Computed values

[r²SCAN+rVV10] SnTeSe3 (P63mc): density = 5.83 g cm⁻³
[r2SCAN meta-GGA] Ti3SbN (#63): density = 6.25 g cm⁻³, energy above the lowest-energy combination of other phases = 13 meV atom⁻¹, crystal binding energy relative to isolated atoms = 5.39 eV/atom, D(E_F) = 0.76 per eV per atom
[r2SCAN meta-GGA] NpAl4 (#74): density = 6.03 g cm⁻³; vs experimental value: density = 6.037 g/cm³ (X-ray density)
[DFT (PBEsol)] SnZnSeTe (Cc): density = 5.969 g cm⁻³, mean nearest-neighbor separation = 2.579 angstrom, cell length a = 8.434 angstrom, unit-cell parameter b = 10.83 angstrom, lattice parameter c = 6.354 angstrom, ∠(a, c) of the conventional cell = 131.5 deg